formula	space group	system	functional	remark	result
vacancy-ordered double perovskite RhCs2Cl6	-	-	r2SCAN+rVV10	-	electron band mass 5.00 m0
LaYSiSe	R3m	-	OFR2	-	electronic DOS in a window of about ±0.2 eV centered on the Fermi energy 0.271 states/eV per atom; ⟨v$_{F}$⟩ 3.585 10⁵ m/s
Rb2LiNbTe4	Fddd	-	r2SCAN+rVV10	-	hull distance 38 meV/atom; cohesive energy (E$_{coh}$) 3.42 eV/atom; calculated density 4.28 g cm⁻³; SOC-corrected formation energy -0.911 eV/atom
BaZr0.5Bi0.5O3	Pm-3m	random alloy	DFT (r2SCAN)	-	enthalpy of formation -2.77 eV/atom
Y$_{4}$Co$_{2}$InGe$_{4}$	C2/m	-	DFT (r2SCAN)	-	principal EFG component V$_{zz}$ at the Co site -5.29 ×10²¹ V/m²; EFG asymmetry (Co) 0.95; unsigned quadrupole coupling constant (QCC) of Co 53.7 MHz; highest ν$_{NQR}$(Co) 10.4 MHz; principal EFG component V$_{zz}$ at the In site -9.69 ×10²¹ V/m²; EFG asymmetry (In) 0.47
Sr2MgTe3	P-3m1	P-3m1 order with 17% unlike pairs	WC	doubtful: it includes the strain energy of another functional's geometry	E$_{rel}$ (reference: P$\bar{3}$m1 ordering, 33% unlike pairs) 3.817 meV/atom
ThNiSn	F-43m	-	r2SCAN's bands fitted to HSE06's (with spin-orbit coupling)	-	E$_{CBM}$ − E$_{VBM}$ of the bands used (HSE06+SOC) 0.20 eV
Sr$_{2}$V$_{0.75}$Cr$_{0.25}$O$_{4}$	I4/mmm	disordered solid solution	r2SCAN+U	-	mean nearest-neighbor V–O bond distance 1.92 angstrom; mean nearest-neighbor Cr–O bond distance 1.98 angstrom